Crystal & Space group & System & Functional & Remark & Result \\
\hline
Pm3PrCe2N6 & C2/m, No. 12 & - & HSE06 & 4f levels left out & calculated band gap 0.00 eV \\
Zn5OSe4 & I-4m2, No. 119 & - & r2SCAN & - & shear modulus G 31 GPa; elastic modulus (E) 82 GPa \\
Sc2SnSb & Cmcm & - & r2SCAN & - & calculated band gap 0.00 eV \\
TiN(001)/TaN-terminated Ta2N(11−21) & - & - & r2SCAN+rVV10 & - & separation work 3.39 J m⁻²; adhesion work (no more than twice the surface energy of the metal) 3.39 J m⁻²; Young–Dupré contact angle 26 deg; interface spacing 2.07 Å \\
Ga4PtNi & P4/mmm, No. 123 & - & r2SCAN & - & wavelength at the reflectance minimum 480 nm; R at the reflectance dip 45 % \\
GaNiNa2F7 & Imma, No. 74 & - & r2SCAN+U & - & elastic tensor component C44 47.1 GPa; elastic tensor component C55 30.7 GPa; elastic tensor component C66 40.7 GPa \\
FrRu2O8 & R-3m & - & HSE06 & - & calculated band gap in one spin channel 3.79 eV \\
Ba4AsPO & Cmcm, No. 63 & p-type transport & r2SCAN with spin–orbit coupling & The undoped crystal's own electrons and holes change the coefficient by 10 μV/K or more up to 10¹⁸ per cm³ at 900 K, and the second set's often at heavier doping and lower temperature too. Those values hang on the gap, and on giving electrons and holes the same relaxation time. r2SCAN usually makes a gap too narrow. HSE06 gives these bands a gap of 1.19 eV & S (600 K, doping 1e+18 cm⁻³) 614 μV/K; S (600 K, doping 1e+19 cm⁻³) 419 μV/K; S (600 K, doping 1e+20 cm⁻³) 248 μV/K; S (600 K, doping 1e+21 cm⁻³) 119 μV/K \\
BaGeSe3 & P21/c, No. 14 & - & r2SCAN+rVV10 shifted to the HSE06 gap & - & index of refraction for 589 nm light polarized perpendicular to the bc-plane 2.61; index of refraction along b at a wavelength of 589 nm 2.62; index of refraction for c-polarized light (589 nm) 2.98 \\
InBiS2 & P2/c & - & SCAN & - & calculated band gap 0.00 eV \\
PrHg(100) [Pm-3m]/NiO(100) [Fm-3m] interface & - & - & r2SCAN+rVV10 & - & shortest film–substrate distance 2.34 Å; interface dipole -0.60 eV \\
Ni3Sn-type SnMn3 & - & - & r2SCAN & - & lightness (L*) 76; a* coordinate in CIELAB color space 2; color parameter b* 4; C* 5 \\
AuK2SbCl6 & P1, No. 1 & - & r2SCAN+rVV10 & - & number of electrons in occupied 5p states per Sb atom 2.0; number of electrons in occupied 3p states per Cl atom 5.5; mean energy of the filled chlorine 3p states measured from the valence band edge -2.66 eV \\
F-43m BeTe(111)B on P-3m1 La2O3(0001), fit 2 & - & - & r2SCAN+rVV10 & - & ideal work of separation (W_sep) 1.33 J m⁻²; shortest film–substrate distance 1.48 Å; interface dipole 0.953 eV \\
AuRh5Ti6 & Immm, No. 71 & - & r2SCAN & - & calculated band gap 0.00 eV \\
PdHgRbBr5 & C2/c, No. 15 & - & r2SCAN+rVV10 & - & number of electrons in occupied 4p states per Rb atom 6.0; mean energy of the filled rubidium 4p states measured from the valence band edge -9.76 eV; number of electrons in occupied 5d states per Hg atom 10; mean energy of the filled mercury 5d states measured from the valence band edge -6.07 eV; number of electrons in occupied 4d states per Pd atom 8.9; mean energy of the filled palladium 4d states measured from the valence band edge -1.78 eV \\